First-principles data

Crystal; experiment; Theory; Remark; Result
Fd-3m Ge(110) on F-43m ZnSe(110); the interface of Ge with ZnSe: conduction band offset = 0.51 eV (ZnSe's edge is the higher, average of several measurements, amorphous and crystalline Ge, photoemission); r2SCAN+rVV10 with dielectric-dependent hybrid r2SCAN band edges; this method missed its lab check; conduction band offset of Ge with respect to ZnSe -0.39 eV
CuInS₂(110) [I4̄2d] with a GaAs(110) [F4̄3m] overlayer; -; r2SCAN+rVV10 with HSE06 band edges; this method missed its lab check; conduction band offset of GaAs with respect to CuInS₂ 0.71 eV
F-43m AlAs(100) on F-43m GaAs(100), fit 2; the interface of GaAs with AlAs: conduction band offset = 0.29 eV (AlAs's edge is the higher, 300 K); r2SCAN+rVV10; this method missed its lab check; conduction band offset of AlAs with respect to GaAs 0.20 eV
GaAs(110) [F4̄3m] with a ZnSe(110) [F4̄3m] overlayer; the interface of GaAs with ZnSe: conduction band offset = 0.113 eV (in size, internal photoemission); r2SCAN+rVV10 with HSE06 band edges; this method missed its lab check; conduction band offset of ZnSe with respect to GaAs 0.02 eV
F-43m CdSe(100) on F-43m AlSb(100), fit 2; -; r2SCAN+rVV10; this method missed its lab check; conduction band offset of CdSe with respect to AlSb -1.11 eV
CdS(0001)A [P6₃mc] with a Sb₂TeSe₂(0001) [R3m] overlayer; -; r2SCAN+rVV10 with HSE06 band edges; -; conduction band offset of Sb₂TeSe₂ with respect to CdS -1.21 eV